Calculated properties

Formula & Functional & Remark & Result \\
\hline
hexagonal tungsten disulfide (0001)/trigonal gallium arsenate (0001) & r2SCAN+rVV10 & - & W$_{sep}$ 0.301 J m⁻²; smallest cross-interface atomic separation 2.80 Å; interfacial dipole shift -0.469 eV \\
zirconium (0001) deposited on niobium monoboride (010) & r2SCAN+rVV10 & - & W$_{sep}$ 4.34 J m⁻²; work of adhesion (capped at twice the metal surface energy) 3.90 J m⁻²; Young's contact angle 0 degrees; equilibrium interfacial distance d$_0$ 2.17 Å \\
D03 triiron silicide (110)/cubic chromium nitride (100) & r2SCAN+rVV10 & this method failed a lab check: work of separation & W$_{sep}$ 2.65 J m⁻² \\
P63/mmc Sr(0001) on Fm-3m La(111) & r2SCAN+rVV10 & - & W$_{sep}$ 1.31 J m⁻²; smallest cross-interface atomic separation 3.71 Å; work function difference (Sr minus La) -0.565 eV \\
bixbyite dysprosium oxide (110)/rhombohedral RbDyO$_2$ (10-14) & r2SCAN+rVV10 & - & W$_{sep}$ 1.40 J m⁻²; smallest cross-interface atomic separation 2.26 Å; interfacial dipole shift 0.665 eV \\
orthorhombic dicalcium silicide (100)/cubic lead sulfide (100) & r2SCAN+rVV10 & - & W$_{sep}$ 1.06 J m⁻²; smallest cross-interface atomic separation 2.69 Å \\
orthorhombic indium oxyfluoride (100)/cubic gallium phosphide (110) & r2SCAN+rVV10 & - & W$_{sep}$ 1.20 J m⁻²; smallest cross-interface atomic separation 1.59 Å; interfacial dipole shift 0.62 eV \\
cubic barium magnesium tungstate (100)/cubic silicon (100) & r2SCAN+rVV10 & - & W$_{sep}$ 1.72 J m⁻²; smallest cross-interface atomic separation 1.69 Å; interfacial dipole shift -3.83 eV \\
hexagonal rhenium (10-11)/tetragonal trinickel phosphide (110), coincidence cell 2 & r2SCAN+rVV10 & - & W$_{sep}$ 4.11 J m⁻²; smallest cross-interface atomic separation 2.38 Å; work function difference (Re minus Ni$_3$P) 0.277 eV \\
rhombohedral aluminum fluoride (10-14)/orthorhombic ScAlN$_2$ (110) [wurtzite (10-10)] & r2SCAN+rVV10 & - & W$_{sep}$ 2.45 J m⁻²; smallest cross-interface atomic separation 1.78 Å; interfacial dipole shift 5.20 eV \\
Fm-3m SrSe(100) on R-3m RbSmO2(0001) & r2SCAN+rVV10 & - & W$_{sep}$ 0.159 J m⁻²; smallest cross-interface atomic separation 3.79 Å; interfacial dipole shift 0.422 eV \\
P63/mmc Ti(10-11) on F-43m TiCoSb(110) & r2SCAN+rVV10 & this method failed a lab check: work of separation & W$_{sep}$ 3.52 J m⁻² \\
orthorhombic AlInN$_2$ (010) [wurtzite (10-10)]/cubic lead telluride (100) & r2SCAN+rVV10 & - & W$_{sep}$ 0.98 J m⁻²; smallest cross-interface atomic separation 2.34 Å; interfacial dipole shift -0.05 eV \\
cubic Ca$_3$BiN (110)/rhombohedral aluminum fluoride (10-14) & r2SCAN+rVV10 & - & W$_{sep}$ 0.868 J m⁻²; smallest cross-interface atomic separation 2.36 Å; interfacial dipole shift -3.19 eV \\
P-3m1 CaMg2Bi2(0001) on F-43m InP(111)B, fit 2 & r2SCAN+rVV10 & - & W$_{sep}$ 1.19 J m⁻²; smallest cross-interface atomic separation 2.52 Å; interfacial dipole shift -0.935 eV \\
rhombohedral PdCoO$_2$ (0001)/rhombohedral nickel titanate (0001) & r2SCAN+rVV10 & this method failed a lab check: work of separation & W$_{sep}$ 2.86 J m⁻² \\